First-principles data

Compound, Symmetry, Case, observed, Method, Remark, Result
tetragonal InGaP2(100) [zincblende (110)]/β-ZrMo2O8(001) interface, -, -, -, r²SCAN+rVV10 with HSE06 band edges, -, ΔE_v (InGaP2 relative to ZrMo2O8) 3.44 eV; ΔE_c (InGaP2 relative to ZrMo2O8) 0.888 eV
trigonal CsK2Bi2Br9, P321, -, -, r²SCAN+rVV10, -, calculated E_g^dir (with SOC) 2.01 eV
cubic La2Sn2O7, Fd-3m, -, band gap = 4.3 eV (pyrochlore), HSE06 hybrid DFT, -, calculated energy gap 4.39 eV
cubic MnAu2Zn(110) surface, Fm-3m, d_slab = 8.9 Å, -, r2SCAN meta-GGA, -, density of states N(E) averaged over approximately E_F ± 0.2 eV 0.387 states/eV per atom; maximum site-projected spin moment 4.486 μB
orthorhombic SrO2, Pnma, holes in the valence band, -, HSE06 + SOC, -, "Seebeck coefficient (1e+18 cm⁻³ doping, 600 K) 793 μV/K; Seebeck coefficient (1e+19 cm⁻³ doping, 600 K) 595 μV/K; Seebeck coefficient (1e+20 cm⁻³ doping, 600 K) 399 μV/K; Seebeck coefficient (1e+21 cm⁻³ doping, 600 K) 219 μV/K"
trigonal LiAcPuO6, P312, -, -, r2SCAN meta-GGA, -, energy above hull (E_hull) 138 meV atom⁻¹; cohesive energy 5.35 eV per atom; volumetric mass density 7.20 g cm⁻³; ΔE_f with SOC -2.614 eV per atom
triclinic V6O5F19, P1, -, -, r²SCAN+U+rVV10, -, valence-band density-of-states effective mass 7.6 mₑ; N_v at 300 K 5.2e+20 cm⁻³; separation of the two highest valence bands in the VBM spin channel 1.46 eV
Ba(110) on top of LaScO3(100), -, -, -, r²SCAN+rVV10, this method failed a lab check: a work of adhesion's change between two substrates, ideal work of separation (W_sep) 0.880 J/m^2; work of adhesion W_ad (at most 2γ_metal) 0.798 J/m^2; wetting angle θ 0 degrees
tetragonal LiHg2GaS4, I-42m, -, -, HSE06+D3, -, enthalpy of formation -0.72 eV per atom
trigonal RaGaSiH, P3m1, -, -, r2SCAN meta-GGA, -, binding energy E_b of the Frohlich hole polaron 18 meV; large-polaron binding energy for electrons 14 meV
orthorhombic Al4NP3, Amm2, lattice parameters set to Ga4NP3 values, -, HSE06 hybrid DFT, -, "calculated direct gap E_g,dir 0.490 eV"
tetragonal Ag2BeSnS4, I-4, sulfur vacancy, -, r²SCAN with HSE06 band edges, -, E(0/+2) - E_VBM 0.38 eV; E_CBM - E(0/+2) 1.70 eV